Calculated properties

a-Ta0.9Ga0.1O2.4/GaN interface by r²SCAN with hybrid band edges (remark: a learned potential made the glass; this method failed a lab check: barrier for electrons) => conduction band offset (insulator relative to the semiconductor) 1.333 eV
Sr2Pd6GaGe in C2/m, monoclinic by r²SCAN => reflectance (λ = 450 nm) 54 %, reflectance (λ = 550 nm) 50 %, reflectance (λ = 633 nm) 49 %, reflectance (λ = 650 nm) 49 %
Ce(001)/SiC(110) (zinc blende type) interface by r²SCAN+rVV10 (remark: this method failed its lab check) => interfacial work of separation 3.31 J/m^2, W_adh (upper limit 2 × metal surface energy) 2.92 J/m^2, equilibrium contact angle 0 °
C4H2N5O6Rb in Pc, monoclinic by r²SCAN+rVV10 shifted to the HSE06 gap => long-wavelength limit of the optical refractive index n∞ 1.77, high-frequency dielectric constant ε∞ 3.12, index of refraction at 589 nm 1.83, static electronic birefringence 0.260, birefringence (λ = 589 nm) 0.274, V-number 16
B6C in R-3m, rhombohedral by r²SCAN => bare intraband plasma frequency ħω_p 1.50 eV, lowest principal unscreened plasma frequency 1.32 eV, solar absorptivity of the opaque material 67 %, visible light transmission (VLT) through a 10 nm film 39 %, width of the hyperbolic region 0.00 eV, mean ε2 over 800–2500 nm (interband only, no Drude term) 2.7
CrVAsO6 in P4_2nm, tetragonal, at T = 600 K by r²SCAN+U => frequency below which phonons contribute 50% of κL 102 cm⁻¹, frequency below which phonons contribute 90% of κL 288 cm⁻¹
Nb3Zn in Pm-3n, cubic by HSE06 => theoretical bandgap energy 0.0 eV
AgSn2GeTe4 in P2/m, monoclinic by r²SCAN+rVV10 (remark: metallic, and in good metals electrons carry most of the heat) => Pugh's ratio B/G 2.02, P-wave velocity VP 3.63 km s⁻¹, transverse acoustic velocity 1.98 km s⁻¹, average acoustic velocity 2.21 km s⁻¹, Debye temp. 217 K, minimum lattice thermal conductivity κ_min 0.46 W/mK
Sr5P3F in P6_3/mcm, hexagonal by r²SCAN + spin-orbit coupling => intrinsic S at T = 900 K (DOS scattering model) 662 μV/K
La3CSe2 in Fddd by r²SCAN+rVV10 => electric field gradient Vzz at C 0.25 ×10²¹ V/m², asymmetry parameter of the electric field gradient at C 0.07
NiMnAsO6 in P-31c, trigonal by r²SCAN+U => ħω_p 1.62 eV, rms electron group velocity at EF 1.60 ×10⁵ m/s, product of electrical resistivity ρ and carrier mean free path λ 32.2 ×10⁻¹⁶ Ω m², lowest plasma frequency ωp 1.33 eV, maximum plasma frequency 2.09 eV, product of resistivity and electron mean free path along the most favourable axis 20.6 ×10⁻¹⁶ Ω m²
Hg4SiGe3Te4 in P3m1, trigonal, -2.25% (0001) biaxial strain by PBEsol => lowest zone-center optical phonon frequency (negative if imaginary) 44.15 cm⁻¹
PbTiO3 in R-3 by r²SCAN => theoretical density 6.15 g/cc, atomisation energy per atom 5.73 eV atom⁻¹ [experimental value: PbTiO3 (macedonite, tetragonal, P4mm): density 7.82 g/cm³ (natural mineral)]
Rb2BaI4 in I-42d, tetragonal by r²SCAN => volume 45 Å³/atom
Sr3P14 in P2_1/c, monoclinic, oxygen substituting for phosphorus, Wyckoff position 4e (0.25, 0.0, 0.68), at the chemical potential limit most favorable to the defect by r²SCAN with HSE06 band edges => formation energy at the VBM for charge state +1 1.12 eV, formation energy at the VBM for charge state 0 2.65 eV, formation energy at the VBM for charge state -1 4.21 eV, formation energy at the VBM for charge state -2 6.18 eV, formation energy at the VBM for charge state -3 8.46 eV
anti-Ruddlesden–Popper Ca4As2O in I4/mmm, (103) surface by r²SCAN+rVV10 => γ_surf 1.1 J/m^2
Rh2SiBi in Pmc21 by r²SCAN => C11 198 GPa, C12 116 GPa, C13 115 GPa, C22 203 GPa, C23 98.9 GPa, C33 216 GPa
C22H34O4 in P-1, triclinic by r²SCAN+rVV10 => E_f -0.2 eV atom⁻¹
calcium fluosilicate in R-3, rhombohedral by sX-LDA => theoretical bandgap energy 10.3 eV
Ca2Co3Au in R-3m, rhombohedral, -2% (10-10) biaxial strain by CHGNet 0.3.0 (machine-learned potential) => energy difference ΔE with respect to the unstrained lattice 5.258 meV per atom, average in-plane normal stress (+ tensile, − compressive) -2.453 GPa
Mn2SeTe in Pmmn, orthorhombic, +3% (001) biaxial strain by HSE06 (remark: not the ground state) => magnetization M 2.5 μ_B/atom
AgCuNpCl6 in P-31c, trigonal by r²SCAN+U+rVV10 => ΔE_hull 16 meV per atom, theoretical density 4.76 g/cc, formation energy per atom including spin-orbit coupling -1.456 eV atom⁻¹
MgCdTe2 in Pmn2_1, orthorhombic, cadmium on the magnesium site, in the growth regime where the defect forms most readily by r²SCAN+rVV10 with HSE06 band edges => formation energy with the Fermi level at midgap 0.01 eV
PdIrTe6 in R-3, rhombohedral by r²SCAN+rVV10 => width of the hyperbolic region 0.00 eV, mean ε2 over 800–2500 nm (interband only, no Drude term) 47
antimony-tellurium-selenium-sulfur glass (40 at.% Sb, 10 at.% Te, 45 at.% Se and 5 at.% S) by r²SCAN with HSE06's shift (remark: a learned potential made the glass) => index of refraction at 1550 nm 3.518
Fr2SbCl5 in I4mm, tetragonal by r²SCAN+rVV10 => electron effective mass 1.20 m0
Al2SnSe4 in I4/m by r²SCAN+rVV10 => ΔE_hull 97 meV per atom, atomisation energy per atom 3.87 eV atom⁻¹, theoretical density 4.41 g/cc, formation energy per atom including spin-orbit coupling -0.752 eV atom⁻¹
Pm-3m TmTl(100) on I4/mmm Ba2ZnN2(001) by r²SCAN+rVV10 => minimum interfacial distance 2.10 angstrom
Ca2Ni3CuGa4 in P-4m2, tetragonal by r²SCAN => imaginary part of the dielectric constant due to interband transitions at 3 eV 7.6, imaginary part of the dielectric constant due to interband transitions at 5 eV 5.6
SrPt5As2 in Immm, orthorhombic by r²SCAN => DOS at the Fermi level 0.67 per eV per atom
Ca(BF4)F in C2/c, monoclinic by r²SCAN => effective hole mass mh parallel to [101] 5.8 m0
Bi2Pd(110) slab in Fm-3m, cubic, thickness t = 11.9 Å by LDA (remark: doubtful: it includes the strain energy of another functional's geometry) => γ_surf 0.8 J/m^2